DFT results

Q: What does DFT (r2SCAN) give for Y₂RhGe₃ (space group Pmm2, no. 25)?
A: The cell volume (Z = 1) is 122.9 Å³.

Task: estimate the PET-MAD-S 1.6+D3(BJ) (machine-learned potential) result for Hf2ZrSiSe8 (space group Amm2).
Answer: cell volume 609.8 Å³, number of atoms in the cell 24 and volume per atom 25.41 Å³

Task: estimate the DFT (r2SCAN) result for Ba₄Sc₂Hf₂O₁₁ (space group C2, no. 5).
Answer: cell volume (76 atoms) 1171 Å³

Task: estimate the r2SCAN+rVV10 result for mercury polonide (space group P3₁21, no. 152).
Answer: cell volume 197.2 Å³ and number of atoms in the cell 6

Q: What does optB88-vdW give for Ca2HFCl2 (space group P-4m2)?
A: The cell volume (Z = 1) is 100.9 Å³ and the volume per atom is 16.81 Å³.

Q: What does DFT (PBEsol) give for WTaIr₂Co₄ (space group Amm2, no. 38)?
A: The cell volume is 200.9 Å³ and the number of formula units Z is 2.

Q: What does DFT (PBEsol) give for LaYCoNiSe₆ (space group R3, no. 146)?
A: The cell volume (hexagonal axes, 30 atoms) is 594.5 Å³.

Task: estimate the DFT (r2SCAN) result for Sc₂Ge₂Te₅ (space group P-3m1, no. 164).
Answer: cell volume 264.1 Å³, number of formula units Z 1 and volume per atom 29.34 Å³